| Formula | Space group | System | Theory | Formation enthalpy [eV/atom] |
|---|---|---|---|---|
| TaCrAl6 | P4/mmm | - | TM | -0.24 |
| K2PtAs2 | Cmcm | - | r2SCAN+rVV10 | -0.60 |
| monoclinic NaCm2F9 | Cc | - | r²SCAN | -3.39 |
| orthorhombic Hf3InN (hafnium indium nitride) | Cmcm | - | r²SCAN | -0.96 |
| monoclinic BaLa3O3 (barium lanthanum oxide) | Pm | - | r²SCAN | -2.59 |
| orthorhombic V-Cr-Os-Ru compound V6CrOs3Ru2 | Immm | - | PBEsol | -0.27 |
| monoclinic Cu2MgTiO4 (copper magnesium titanium oxide) | P2/m | - | r²SCAN | -2.19 |
| monoclinic CrNbRuSe6 (chromium niobium ruthenium selenide) | Cm | - | r2SCAN+rVV10 | -0.59 |
| trigonal ordered Hf0.25Zr0.75P | P-3m1 | - | r²SCAN | -1.53 |
| rhombohedral LaAl3B4O12 | R32 | - | r²SCAN | -3.07 |
| orthorhombic Ta-Rh compound TaRh | Pmma | - | PBEsol | -0.45 |
| Pt0.619Ir0.381S2 | P-3m1 | random alloy | r2SCAN+rVV10 | -0.43 |
| orthorhombic Ti-Nb-Ni compound TiNbNi | Fddd | - | r²SCAN | -0.23 |
| monoclinic ordered K0.5Li0.5MnSi2O6 | C2/m | - | r2SCAN+U | -2.76 |
| tetragonal Rb4SiO4 | I-4 | - | r2SCANh | -2.09 |
| monoclinic Ca2PbSnO6 (calcium lead tin oxide) | P2_1/c | - | PBEsol | -2.08 |
| orthorhombic Ag-In-Ga compound Ag3InGa2 | Pmmn | - | r²SCAN | 0.03 |
| hexagonal Co-Ni-Sn compound CoNiSn | P-62m | - | HSE06 | 0.35 |
| orthorhombic Ti-Nb-Al compound TiNb2Al9 | Fmmm | - | PBEsol | -0.42 |
| orthorhombic Ti-Zn-In compound Ti2Zn3In3 | Pmmm | - | r²SCAN | -0.20 |
| C5H5Cs | Pnma | - | r2SCAN+rVV10 | -0.14 |
| VIr3 | Pm-3m | - | OFR2 | -0.51 |
| orthorhombic Ta-Al compound Ta5Al3 | Cmmm | - | r²SCAN | -0.24 |
| rhombohedral Ti8O13 (titanium oxide) | R-3 | - | r2SCAN+U | -3.17 |